Simulation summary

formula & symmetry & theory & enthalpy of formation [eV atom⁻¹] \\
\hline
orthorhombic Zn₅Cu₂Ba & Immm & r2SCAN & -0.10 \\